DFT results

1. Ca2In9Sn (space group P4/mmm): DFT-r2SCAN interband part of Im ε(ω) at a photon energy of 3 eV 7.4, interband part of Im ε(ω) at a photon energy of 5 eV 2.6
2. ScHfBi (space group I4/mmm): DFT-r2SCAN interband part of Im ε(ω) at a photon energy of 0.5 eV 60, interband part of Im ε(ω) at a photon energy of 0.75 eV 37, interband part of Im ε(ω) at a photon energy of 1 eV 19, interband part of Im ε(ω) at a photon energy of 1.25 eV 15, interband part of Im ε(ω) at a photon energy of 1.5 eV 14, interband part of Im ε(ω) at a photon energy of 2 eV 13